{"compound": "La2P2SeS", "space_group": "Pnma", "method": "PBE0", "remark": "doubtful: it includes the strain energy of another functional's geometry", "ΔH_mix relative to LaPS (Pnma) and LaPSe (Pnma) [meV per atom]": 17.84}